Calculated properties

We ran r²SCAN on MnO₆PoSr in P312 and found that its ab-plane effective electron mass is 0.86 m0 and its effective mass of electrons along the crystallographic c axis is 2.1 m0.

When GaS₅ScSr₂ in Cmc2₁ is calculated with r²SCAN, the conduction-band effective mass along a is 0.38 m0, the effective mass of electrons along the crystallographic c axis is 0.72 m0 and the b-axis electron effective mass is 2.8 m0.

When Cu3VTe2S2 in Cmm2 is calculated with r²SCAN, the conduction-band effective mass along a is 1.3 m0, the b-axis electron effective mass is 2.1 m0 and the effective mass of electrons along the crystallographic c axis is 3.2 m0.

When In₂Na₂S₃ in C2/m is calculated with r²SCAN, the b-axis electron effective mass is 0.27 m0, the conduction-band effective mass 2° off the bc-plane normal is 0.28 m0 and the effective electron mass at 2° to the c direction is 0.38 m0.

When Cs2U3TaO12 in C2/m is calculated with r²SCAN+U, the b-axis electron effective mass is 12 m0.

We ran r²SCAN+rVV10 on GaLaSe₅Sr₂ in Cmc2₁ and found that its conduction-band effective mass along a is 0.15 m0, its effective mass of electrons along the crystallographic c axis is 0.30 m0 and its b-axis electron effective mass is 0.76 m0.

When CaN₂Ti in Pmmn is calculated with r²SCAN, the conduction-band effective mass along a is 0.22 m0 and the b-axis electron effective mass is 0.28 m0.

When BiNaO₁₂P₄ in P2₁/c is calculated with r²SCAN, the electron effective mass along a direction 14° from the reciprocal axis c* is 0.70 m0, the electron effective mass in a direction tilted 14 degrees from the a axis is 1.4 m0 and the b-axis electron effective mass is 1.9 m0.

When BaNdSn2S6 in Pmc21 is calculated with r²SCAN, the conduction-band effective mass along a is 0.24 m0, the effective mass of electrons along the crystallographic c axis is 0.38 m0 and the b-axis electron effective mass is 0.38 m0.

When ordered TlI₀.₅Br₀.₅ in P4/mmm is calculated with r²SCAN+rVV10, the ab-plane effective electron mass is 0.36 m0 and the effective mass of electrons along the crystallographic c axis is 0.32 m0.

When La₃N₄Y in P2/c is calculated with r²SCAN, the b-axis electron effective mass is 0.41 m0 and the effective electron mass m*_e (⊥ to that direction) is 0.34 m0.

When AlCrO₆Y₂ in P2₁/c is calculated with r²SCAN+U, the b-axis electron effective mass is 4.6 m0, the conduction-band effective mass 13° off the bc-plane normal is 6.0 m0 and the effective electron mass at 13° to the c direction is 7.9 m0.

We ran r²SCAN on Sr2CuO2(CO3) in I-42m and found that its ab-plane effective electron mass is 0.63 m0.

We ran r²SCAN on BiGe₂LiO₆ in C2/c and found that its effective electron mass at 5° to the c direction is 0.63 m0, its b-axis electron effective mass is 0.85 m0 and its conduction-band effective mass 5° off the bc-plane normal is 4.0 m0.

When KO₅PU in C2/c is calculated with r²SCAN+U, the effective mass of electrons along the crystallographic c axis is 2.6 m0 and the b-axis electron effective mass is 27 m0.

We ran r²SCAN+U on BaF₆V₂ in P3̄1m and found that its ab-plane effective electron mass is 0.56 m0 and its effective mass of electrons along the crystallographic c axis is 0.59 m0.

We ran r²SCAN on F₈PdZn₂ in C2/m and found that its m_e* (⊥ bc) is 2.0 m0, its b-axis electron effective mass is 4.0 m0 and its effective mass of electrons along the crystallographic c axis is 40 m0.

When Ca₂P₂S₆ in P2₁/c is calculated with r²SCAN, the conduction-band effective mass 5° off the bc-plane normal is 0.96 m0, the effective electron mass at 5° to the c direction is 2.0 m0 and the b-axis electron effective mass is 3.5 m0.

We ran r²SCAN+U on F₈Fe₂Hf in I4̄2m and found that its ab-plane effective electron mass is 4.0 m0 and its effective mass of electrons along the crystallographic c axis is 11 m0.

When InSe₃Y in R3m is calculated with r²SCAN+rVV10, the ab-plane effective electron mass is 0.21 m0 and the effective mass of electrons along the crystallographic c axis is 0.22 m0.

We ran r²SCAN on Na2CuAuF8 in P-1 and found that its m_e* along [11̄0] is 3.4 m0.

We ran r²SCAN on KIn(TeO3)2 in Pnma and found that its b-axis electron effective mass is 1.7 m0, its effective mass of electrons along the crystallographic c axis is 2.0 m0 and its conduction-band effective mass along a is 2.2 m0.

We ran r²SCAN on Cs4B2O5 in Cm and found that its electron effective mass along a direction 8° from [101̄] is 0.54 m0, its b-axis electron effective mass is 0.56 m0 and its electron effective mass along a direction 10° from [101] is 0.61 m0.

We ran r²SCAN on strontium tantalum oxynitride in Cc and found that its conduction-band effective mass 2° off the bc-plane normal is 0.42 m0, its effective electron mass at 2° to the c direction is 0.60 m0 and its b-axis electron effective mass is 0.90 m0.